{"formula": "Ti2VAuC", "sg": "P4/mmm", "xc": "DFT-r2SCAN", "C11 [GPa]": 388, "C12 [GPa]": 83.3, "C13 [GPa]": 83.2, "C33 [GPa]": 387, "C44 [GPa]": 92.2, "C66 [GPa]": 99.8}
{"formula": "Zn2Ag3Mg2", "sg": "#12", "xc": "DFT-r2SCAN", "C11 [GPa]": 110, "C12 [GPa]": 71.3, "C13 [GPa]": 51.5, "C22 [GPa]": 92.3, "C23 [GPa]": 82.7, "C33 [GPa]": 111}
{"formula": "AgSrAsO4", "sg": "#63", "xc": "DFT-r2SCAN", "C44 [GPa]": 14.9, "C55 [GPa]": 37.9, "C66 [GPa]": 11.6}